DFT results

compound  symmetry  functional  result
monoclinic As2Ca  C2/m  SevenNet-0 (machine-learned potential)  cell volume 292.9 Å³; number of formula units Z 4
orthorhombic Li2Se (dilithium selenide)  Fdd2  PET-OMat-S (machine-learned potential)  conventional cell volume (24 atoms) 423.1 Å³; volume per atom 17.63 Å³
monoclinic SSeSn3Te  C2/c  SevenNet-0 (machine-learned potential)  volume of the conventional unit cell 683.3 Å³; number of formula units Z 4
tetragonal CuIr5  P4/mmm  DFT (PBEsol)  unit cell volume 82.03 Å³; number of formula units Z 1; volume per atom 13.67 Å³
hexagonal AgCuIn2  P-6m2  SOGGA  unit cell volume (4 atoms) 73.34 Å³
Pd15Cu4Cd  P4/mmm  r2SCAN meta-GGA  unit cell volume 289.6 Å³; number of atoms in the cell 20
rhombohedral LiMoNaO6Zr  R3  MACE-MPA-0 (machine-learned potential)  cell volume (hexagonal axes, Z = 3) 361.5 Å³; volume per atom 12.05 Å³
monoclinic SSe2Sn4Te  Pm  rev-vdW-DF2  unit cell volume 224.9 Å³; number of atoms in the cell 8